DFT results

Q: What does r2SCAN+U give for Cr2TiO4 (chromium titanium oxide) [I41/amd]?
A: The electron occupation of the 3d subshell per chromium atom is 4.4, the occupied Cr 3d band centre relative to the VBM is -1.81 eV, the electron occupation of the 3d subshell per titanium atom is 2.0, the occupied Ti 3d band centre relative to the VBM is -5.00 eV, the electron occupation of the 2p subshell per oxygen atom is 5.0 and the occupied O 2p band centre relative to the VBM is -4.72 eV.